Calculated properties

Task: estimate the r²SCAN+rVV10 result for a Fm-3m TaC(100)/Fm-3m Co(100) stack.
Answer: interface separation energy 2.93 J m⁻², shortest nearest-neighbour distance across the interface 2.00 Å and ΔΦ (TaC relative to Co) -0.86 eV

Q: What does r²SCAN+rVV10 give for La2ZnSe4 (P21/m)?
A: The average Bader charge of La is 1.87 e, the average Bader charge of Zn is 0.74 e and the average Bader charge of Se is -1.12 e.

Task: estimate the r²SCAN+rVV10 result for K2TlScBr6 (R3).
Answer: energy separation ΔE to the next valence band 0.58 eV

Q: What does PET-OMat-S (machine-learned potential) give for RuSn2 (I4/mcm) (+1.6% biaxial strain in the (100) plane) (remark: without LO-TO splitting)?
A: The highest Γ-point phonon frequency is 203 cm^-1.

Q: What does r2SCAN meta-GGA give for Sr3Pd2Ag3 (Cmcm)?
A: The strontium 4d density of states at the Fermi energy per eV per strontium atom is 0.41, the palladium 4d density of states at the Fermi energy per eV per palladium atom is 0.13 and the silver 4d density of states at the Fermi energy per eV per silver atom is 0.028.

Task: estimate the PBEsol+D3(BJ) result for CsLi2As (R-3m).
Answer: frequency of the lowest Γ-point optical mode (negative values denote imaginary frequencies) 41.95 cm^-1

Task: estimate the r2SCAN meta-GGA result for Sr2MnZn3Ge4 (P-4m2).
Answer: DOS(EF) 0.15 per eV per atom

Task: estimate the r2SCAN meta-GGA result for Ti8PtCu3 (P4/mmm).
Answer: volume-normalised absorption cross-section of a small spherical particle in water over 400–700 nm 15 μm²/μm³ and volume-normalised absorption cross-section of a small spherical particle in water over 700–1350 nm 3.8 μm²/μm³

Task: estimate the r²SCAN+rVV10 result for Ba2AuP (Fm-3m).
Answer: mean Ba on-site force constant 53 N/m, mean Au on-site force constant 32 N/m and mean P on-site force constant 51 N/m

Q: What does r2SCAN meta-GGA give for La3NiAl4 (Pmmn)?
A: The L* is 80, the CIE 1976 a* coordinate is -1, the b* value is 3 and the CIELAB chroma is 3.

Task: estimate the HSE06 hybrid DFT result for a H self-interstitial in CsRb2CdH5 (I4/mcm).
Answer: (-/+) transition level above the valence band 2.60 eV and (-/+) transition level below the conduction band 1.18 eV

Task: estimate the r2SCAN meta-GGA result for the neutral Sc vacancy in ScZnVO4 (Imma) (cell size N_atoms = 28).
Answer: DOS near EF (about ±0.4 eV) 0.184 states/eV per atom, spin polarization near EF 99.99 % and net μ_spin per cell 5 μ_B

Task: estimate the r2SCAN meta-GGA result for t-zirconium(IV) oxide (evaluated at temperature T = 300 K).
Answer: phonon frequency below which 50% of the heat is carried 143 cm^-1 and phonon frequency below which 90% of the heat is carried 416 cm^-1

Q: What does r²SCAN with HSE06 band edges give for antisite Cu on the Cd sublattice in stannite copper cadmium germanium selenide (I-42m) (at the defect's most favorable μ limit)?
A: The defect formation energy with EF halfway between the VBM and CBM is 0.32 eV.

Task: estimate the r2SCAN meta-GGA result for ZnAl2SeS3 (P1).
Answer: elastic constant C44 43.6 GPa, elastic constant C55 43.5 GPa, elastic constant C66 42.2 GPa, elastic constant C14 0.3 GPa, elastic constant C15 -2.9 GPa and elastic constant C16 2.5 GPa

Task: estimate the r2SCAN meta-GGA result for V5Mn6Ga (Immm).
Answer: closest V–Mn contact distance 2.56 Å and closest Mn–Ga contact distance 2.62 Å

Task: estimate the r2SCAN meta-GGA result for Hf3Ni2Zn9 (Immm).
Answer: density of states at the Fermi energy including spin-orbit interaction 0.40 per eV per atom and cohesive energy with SOC 3.15 eV per atom

Q: What does HSE06 hybrid DFT give for Zn2Ge2P3Sb (C2) (-3.6% uniaxial strain along [010])?
A: The frequency of the lowest Γ-point optical mode (negative values denote imaginary frequencies) is 80.98 cm^-1.

Q: What does r²SCAN+rVV10 give for SbAs3 (R-3m)?
A: The As quadrupolar coupling magnitude is 48.2 MHz and the highest-frequency As NQR line is 26.6 MHz.

Q: What does r²SCAN+rVV10 give for a Pm-3m ScAl3(100)/R3m GeTe(11-20) stack?
A: The shortest nearest-neighbour distance across the interface is 2.56 Å and the interfacial dipole shift is -0.646 eV.

Task: estimate the r2SCAN meta-GGA result for Sr2RhIr3Sn4 (P-4m2).
Answer: DOS(EF) 0.49 per eV per atom

Q: What does r2SCAN meta-GGA give for YNiCuGa2 (I-4m2)?
A: The Vzz(Cu) is 0.46 ×10²¹ V/m², the EFG asymmetry parameter η at the Cu site is 0.00, the Cu quadrupolar coupling magnitude is 2.45 MHz, the highest-frequency Cu NQR line is 1.23 MHz, the Vzz(Ga) is 3.75 ×10²¹ V/m² and the EFG asymmetry parameter η at the Ga site is 0.65.

Task: estimate the r²SCAN+rVV10 result for a (100)-oriented half-Heusler ZrCoBi surface (spin-unpolarized).
Answer: surface energy 1.97 J m⁻²

Q: What does RPBE give for a (100)-oriented spinel CuCo2Se4 surface?
A: The adsorption energy of atomic hydrogen at the GGA-RPBE level is 0.08 eV.